Simulation summary

DFT-r2SCAN run on Ni21Zr8 in P-1 finished: Zr 4d partial density of states at the Fermi level per eV per Zr atom = 0.67, Ni 3d partial density of states at the Fermi level per eV per Ni atom = 0.52
r²SCAN+SOC run on SnCuTm in P6_3/mmc (remark: The undoped crystal's own electrons and holes change the coefficient by 10 μV/K or more up to 10²¹ per cm³ at 300 K, up to 10²¹ at 600 K and up to 10²¹ at 900 K, and the second set's often at heavier doping and lower temperature too. Those values, of which some even have their sign reversed, hang on the overlap, and on giving electrons and holes the same relaxation time. r2SCAN can close a real gap. In the DFT code and without spin-orbit coupling, HSE06 gives these bands no gap) finished: intrinsic electrical conductivity in the a direction divided by the relaxation time at 300 K = 300 ×10¹⁸ per Ω m s, intrinsic electrical conductivity in the a direction divided by the relaxation time at 600 K = 300 ×10¹⁸ per Ω m s, intrinsic electrical conductivity in the a direction divided by the relaxation time at 900 K = 300 ×10¹⁸ per Ω m s, undoped conductivity σ along lattice vector c divided by scattering time τ at 300 K = 120 ×10¹⁸ per Ω m s, undoped conductivity σ along lattice vector c divided by scattering time τ at 600 K = 120 ×10¹⁸ per Ω m s, undoped conductivity σ along lattice vector c divided by scattering time τ at 900 K = 130 ×10¹⁸ per Ω m s
r²SCAN shifted to the HSE06 gap+SOC run on BiLaOTe2 in P4/nmm finished: calculated absorption onset relative to the band gap = 0.06 eV, E_onset (direct absorption, α = 10/μm) = 0.64 eV, theoretical maximum power conversion efficiency of a 0.5 μm thick solar cell from direct absorption = 9.3 %
r²SCAN+rVV10 run on C7H7N3O3 in Pmn2_1 finished: me* = 7.30 m0